{"formula": "epsilon-Ag2O11V4", "xc": "r2SCAN", "average electron effective mass [m₀]": 1.90}
{"formula": "Li8LuScTe13Ti4", "sg": "P3m1, trigonal", "xc": "r2SCAN", "V/N [Å³/atom]": 24.9}
{"formula": "2H-Se2W", "case": "Cu_W", "xc": "DD-RSH-CAM", "zero-phonon energy for electron capture at a centre of charge 0 [eV]": 0.92, "lattice relaxation energy for electron capture by the 0 charge state [eV]": 0.05, "luminescence peak if a centre of charge 0 captures an electron radiatively [eV]": 0.86, "full width at half maximum of the emission band at 300 K for electron capture at charge 0 [eV]": 0.12}
{"formula": "PdRhZn2", "sg": "P4/mmm, tetragonal", "xc": "PBEsol", "elastic stiffness coefficient c33 [GPa]": 244.4, "elastic stiffness coefficient c44 [GPa]": 108.1, "ħω_p (directional average) [eV]": 5.484, "Drude ħω_p (ab-plane component) [eV]": 5.598, "Drude ħω_p (c-axis component) [eV]": 5.249, "direction-averaged ρλ [10⁻¹⁶ Ω m²]": 14.43}